Computed values

1. hexagonal NiCoGe (#194): DFT (PBEsol) volume of the conventional unit cell 67.58 Å³, number of atoms in the cell 6, volume per atom 11.26 Å³
2. monoclinic HfTaNb₅N₇ (#8): MACE-MPA-0 (machine-learned potential) conventional cell volume 313.9 Å³, number of atoms in the cell 28, volume per atom 11.21 Å³
3. Si (Ia-3): GFN1-xTB (tight binding) unit cell volume 322.7 Å³, number of atoms in the cell 16, volume per atom 20.17 Å³
4. V6AlGa (Pm-3): DFT (PBEsol) volume of the conventional unit cell 106.2 Å³, number of formula units Z 1
5. monoclinic LuBiO₄ (#13): DFT (r2SCAN) conventional cell volume (Z = 2) 152.3 Å³
6. orthorhombic LiSrAs (#62): DFT (r2SCAN) cell volume (12 atoms) 278.5 Å³
7. Ta4ZnC2S (P-6m2): SG4 cell volume (8 atoms) 109.1 Å³
8. Cu3FeCl6 (R-3): r²SCAN+rVV10 cell volume (hexagonal axes, Z = 3) 566.4 Å³, volume per atom 18.88 Å³
9. orthorhombic Ba₂HgP₂ (#36): r²SCAN+rVV10 cell volume 605.0 Å³, number of formula units Z 4
10. beta-Zr (Im-3m): DFT (r2SCAN) unit-cell volume 45.87 Å³, number of atoms in the cell 2
11. RuCo2Ni2Si10 (R3m): MS-B86bl conventional cell volume (hexagonal axes) 593.9 Å³, number of formula units Z 3
12. monoclinic LaGaTe₂ (#11): hybrid DFT (HSE06) unit cell volume (8 atoms) 236.6 Å³, volume per atom 29.58 Å³